Task: estimate the HSE06+D3 result for monoclinic InNbO6Sr2 in P2_1/c.
Answer: unit cell volume (Z = 2) 260.2 Å³